Simulation summary

Sr$_3$Al$_2$Sn$_4$ in #12; r2SCAN; elastic constant C$_{46}$ -0.5 GPa
K2NiF4-type Sr$_2$FeO$_4$; r2SCAN; ΔH$_f$ -2.5 eV atom⁻¹
BaSr$_2$Au$_2$ in #11; r2SCAN; electric field gradient V$_{zz}$ at Ba 10.2 ×10²¹ V/m²; EFG asymmetry (Ba) 0.02; unsigned quadrupole coupling constant (QCC) of Ba 58.4 MHz; highest pure quadrupole resonance frequency of barium 29.2 MHz
potassium copper rhodium chloride (K3Cu2RhCl9) in P-3m1, #164; r2SCAN; volume per atom 23 Å³ per atom
LaRu$_2$Sb$_2$ in #139; r2SCAN; intraband plasma frequency 3.54 eV; rms electron group velocity at E$_F$ 4.92 ×10⁵ m/s; ρ$_{0λ}$ product 20.8 ×10⁻¹⁶ Ω m²; min. plasma freq. 2.71 eV; maximum plasma frequency 4.79 eV; resistivity–mean free path product along the best axis 12.2 ×10⁻¹⁶ Ω m²
MgCdTe$_2$ in #31, substitutional indium on the cadmium site; r2SCAN+rVV10 with HSE06 band edges; number of unpaired electrons (q = +1) 0.00; number of unpaired electrons (q = 0) 1; number of unpaired electrons (q = -1) 0.00
Pa$_3$B$_2$C$_4$ in #71; r2SCAN; N(E$_F$) 0.41 per eV per atom
YSc$_2$In$_3$Se$_6$ in #12; HSE06; computed energy gap 0.7 eV
KYGeCl$_6$ in #163; r2SCAN+rVV10 shifted to the HSE06 gap; ordinary-ray index of refraction at a wavelength of 589 nm 1.88; real part of the refractive index for E ∥ c at 589 nm 1.82
Sc$_4$NbRu$_5$ in #123; r2SCAN; unscreened Drude plasma frequency ħω_p 5.74 eV; unscreened plasma energy (minimum over polarisation directions) 4.70 eV; lowest plasmon excitation energy 11.24 eV; solar absorptance α$_s$ (opaque) 43 %; fraction of daylight transmitted by a 10-nm-thick film 25 %; width of the hyperbolic frequency range 0.00 eV
LaVFe11 in Imm2; r2SCAN; nearest-neighbour bond length d(V–Fe) 2.36 Å; minimum Fe–Fe interatomic distance 2.38 Å; nearest-neighbour bond length d(La–Fe) 3.09 Å
Zr$_2$V$_4$Sn$_3$C$_3$ in #15; r2SCAN; Bader partial charge averaged over Zr sites 1.67 e; Bader partial charge averaged over V sites 1.20 e; Bader partial charge averaged over Sn sites -0.75 e; Bader partial charge averaged over C sites -1.96 e